Calculated properties

[r2SCAN] Y5Tc2O12 (C2/m, monoclinic): net moment per formula unit = 0.00 μB